Calculated properties

## zinc-blende BeO
derived from r²SCAN and from AFQMC on cohesion (with the RPA's size correction) results
cohesive energy density (CED) by auxiliary-field QMC: 0.899 eV/Å³

## CaBe2(BO3)2 in P-1
derived from r²SCAN and from AFQMC on cohesion (with the RPA's size correction) results
cohesive energy density (CED) by auxiliary-field QMC: 0.672 eV/Å³